First-principles data

compound; space group; method; remark; total magnetic moment per formula unit [μB]
TeO2; Pmc21; HSE; -; 0.00
CaHf(BO3)2; R-3; HSE; -; 0.00
CrTi3C4; C2/m; r²SCAN; the magnetic order is undecided; 1.74
Cu3H2; R-3c; r²SCAN; -; 0.00
CaY2Se4; Fd-3m; GGA-PBE; -; 0.00
Ru2VIn; Fm-3m; r²SCAN+rVV10; -; 0.00
NbYRa2O6; Fm-3m; r²SCAN; -; 0.00
SnHf2O5; C2/c; HSE; -; 0.00
CrTa2N3; Immm; r²SCAN+rVV10; another spin order may be lower; 2.94
PdCo2Fe; P-6m2; GGA-PBEsol; another spin order may be lower; 6.17
NiCoY; Imma; r²SCAN; -; 0.00
V3Ca2Sr3O13; P21/m; r²SCAN+U; -; 0.00
Al2FeCa2Si4BO16; P-1; r²SCAN+U; -; 5.00
Ni2La3N3; I4/mmm; GGA-PBE; -; 0.00
Co2NbTe6; P63/mmc; r²SCAN; the magnetic order is undecided; 0.75
VCaSe3; Pnma; OFR2; another spin order may be lower; 1.02